Within r2SCAN+rVV10, Ni2CuBi4 (Cmcm) is found to have an elastic constant C44 of 5.8 GPa, an elastic constant C55 of 10.3 GPa and an elastic constant C66 of 0.2 GPa. Within r2SCAN+rVV10 with HSE06 band edges, a film of monoclinic HfO2(10-1) on tetragonal K2PtCl4(111) is found to have a valence band offset of HfO2 with respect to K2PtCl4 of -0.203 eV and a conduction band offset of HfO2 with respect to K2PtCl4 of 2.39 eV. Within r2SCAN+rVV10 with HSE06 band edges, P4/nmm CaHCl(001) on I4/mmm Bi2O2Se(101) is found to have a valence band offset of CaHCl with respect to Bi2O2Se of -2.29 eV and a conduction band offset of CaHCl with respect to Bi2O2Se of 1.69 eV. Within r2SCAN+rVV10, amorphous Si-O-N (N/(N+O) = 0.49) (remark: a learned potential made the glass; this method failed its lab check; its conductivities tend to be low) is found to have a κ at 300 K in the Allen-Feldman model of 1.14 W m-1 K-1 and a thermal diffusivity α at 300 K of 0.603 mm²/s. CaH4P2O8 (#2) was studied in r2SCAN, where its hydrogen 1s occupation number per atom equals 0.4, its mean energy of the filled hydrogen 1s states measured from the valence band edge equals -7.54 eV, its phosphorus 3p occupation number per atom equals 1.1, its mean energy of the filled phosphorus 3p states measured from the valence band edge equals -5.21 eV, its oxygen 2p occupation number per atom equals 5.0 and its mean energy of the filled oxygen 2p states measured from the valence band edge equals -3.00 eV. Within r2SCAN, CaSc3Rh4 (R-3m) is found to have a Bader volume averaged over Ca sites of 11.5 Å^3, a Bader volume averaged over Sc sites of 10.4 Å^3 and a Bader volume averaged over Rh sites of 23.7 Å^3. Within r2SCAN, MoMnGaC (#186) is found to have a real permittivity ε′ at 633 nm of 7.9 and an ε2 at 633 nm of 23. FeInF6 (#163) was studied in r2SCAN+U, where its K0 equals 45 GPa. amorphous Al63Si37 oxynitride with 22% N was studied in r2SCAN (remark: a learned potential made the glass), where its ε(0) equals 7.218. Gd2Ge2O7 (#12) was studied in r2SCAN, where its elastic constant C44 equals 56.1 GPa, its elastic constant C55 equals 64.3 GPa, its elastic constant C66 equals 42.5 GPa, its elastic constant C15 equals -13.3 GPa, its elastic constant C25 equals 37.3 GPa and its elastic constant C35 equals 14.5 GPa. Within r2SCAN, NdNiIn (#189) is found to have a nearest-neighbour Ni–In distance of 2.70 Å and a nearest-neighbour Nd–Ni distance of 3.00 Å. Within the learned potential PET-MAD, at its own relaxed structure and not DFT's, AlHfBO5 (#12) is found to have a mean atomic volume of the MLFF-optimized structure of 9.89 A^3/atom, a MLIP formation energy (MLIP-relaxed structures) of -3.199 eV/atom and a MLIP energy above competing phases (MLIP-relaxed structures) of 87 meV atom⁻¹.